Crystal  Space group  Case  Method  Remark  Result
Cs4V2S7  C2/m, monoclinic  -  HSE06  -  computed band gap 2.05 eV
(131)-oriented YNiSi3 surface  Cmmm, orthorhombic  NiSi3 termination above 2 Y  r²SCAN  -  work function 4.00 eV
Ti2MnIr2AuAl2  P-4m2, tetragonal  -  r²SCAN  -  states at the Fermi level 0.30 per eV per atom
YSiBO5  P3_1, trigonal  -  r²SCAN  signs depend on the cell's orientation  second-harmonic coefficient (d33) 0.83 pm/V; second-harmonic coefficient (d11) 0.81 pm/V; second-harmonic coefficient (d22) -0.40 pm/V; second-harmonic coefficient (d31) -0.40 pm/V